First-principles data

| compound | symmetry | method | remark | result |
|---|---|---|---|---|
| Sc5RhGa4 | P4/mmm | r²SCAN | - | unit cell volume 182.4 Å³; number of formula units Z 1 |
| TaVGe | I4/mmm | r²SCAN | - | cell volume 182.3 Å³; number of formula units Z 4; volume per atom 15.19 Å³ |
| SiGe | Cm | PBEsol | - | unit cell volume (24 atoms) 510.0 Å³ |
| PdHgAs | I4/mmm | PBEsol | - | volume of the unit cell 227.8 Å³; number of formula units Z 4 |
| titanium monoxide | Pm-3m | r²SCAN | - | cell volume V 66.84 Å³; number of atoms in the cell 6; volume per atom 11.14 Å³ |
| MgTiRhTl | F-43m | PET-OMat-S+D3(BJ) (machine-learned potential) | - | unit-cell volume (Z = 4) 266.1 Å³; volume per atom 16.63 Å³ |
| GaAl6N3P4 | R3m | r²SCAN | - | unit cell volume (hexagonal axes, 42 atoms) 672.4 Å³ |
| 3R-tungsten disulfide | R3m | rev-vdW-DF2 | - | unit cell volume (hexagonal axes, 9 atoms) 161.6 Å³ |
| SrZrWN3 | P3m1 | PBEsol | - | cell volume 74.10 Å³; number of formula units Z 1 |
| Zn4Al3 | C2/m | r²SCAN | - | conventional cell volume (Z = 2) 221.6 Å³ |
| carbon disulfide | P-3m1 | r2SCAN+D3(BJ) | - | volume of the unit cell 42.42 Å³; number of atoms in the cell 3 |
| theta-alumina | - | r²SCAN | - | conventional cell volume (Z = 4) 187.4 Å³ |
| NaPtInPb | F-43m | PBE | - | volume of the unit cell 350.8 Å³; number of atoms in the cell 16 |
| Ba2InGaO5 | Cm | PBEsol | - | volume of the conventional unit cell (Z = 2) 285.7 Å³; volume per atom 15.87 Å³ |
| Zr3BeB5 | Amm2 | r²SCAN | - | conventional cell volume (Z = 2) 193.1 Å³ |
| WGeSi2O8 | P3m1 | PET-OMAD-S (machine-learned potential) | - | volume of the conventional unit cell 258.0 Å³; number of atoms in the cell 12 |
| WRuNi2 | I4/mmm | PET-OMat-S (machine-learned potential) | - | unit cell volume 102.2 Å³; number of atoms in the cell 8 |
| spinel Y2ZnSe4 | - | r²SCAN | - | unit cell volume 1499 Å³; number of formula units Z 8 |
| Sc3Ga5O12 | P21/m | HSE06 | - | volume of the conventional unit cell (40 atoms) 458.8 Å³ |
| Tl2TeBr6 | P4/mnc | r2SCAN+rVV10 | - | unit-cell volume (18 atoms) 583.9 Å³ |
| W5Co | Cmmm | EAM (force field) | - | cell volume V (12 atoms) 185.1 Å³ |
| ZnSb | P63/mmc | r2SCAN+rVV10 | - | volume of the unit cell (8 atoms) 221.0 Å³ |
| skippenite (Bi2Se2Te) | - | optB86b-vdW | - | unit cell volume (hexagonal axes) 459.9 Å³; number of formula units Z 3 |
| NbWMo2 | Fm-3m | PBE | - | cell volume (Z = 4) 261.6 Å³; volume per atom 16.35 Å³ |
| YAgPb2S4 | P2/m | PBEsol | - | volume of the conventional unit cell 184.0 Å³; number of formula units Z 1 |
| LaPtBH | P4/nmm | r²SCAN | - | volume of the unit cell 122.4 Å³; number of formula units Z 2 |
| Ti3Mo2Si3 | Amm2 | r²SCAN | - | volume of the conventional unit cell 472.0 Å³; number of atoms in the cell 32 |
| In6AlP7 | I-4m2 | GFN1-xTB (tight binding) | - | volume of the conventional unit cell 720.8 Å³; number of atoms in the cell 28; volume per atom 25.74 Å³ |
| FeNiSb | P-62m | HSE06 | not the ground state | conventional cell volume (Z = 3) 145.3 Å³ |
| RuRhAs | P4/nmm | r²SCAN | - | cell volume (6 atoms) 92.52 Å³ |
| GeSiO4 | I-4m2 | PBEsol | - | volume of the conventional unit cell 116.1 Å³; number of formula units Z 2 |
| Ca2PaPuN4 | P2/m | r²SCAN | - | unit cell volume 123.8 Å³; number of atoms in the cell 8 |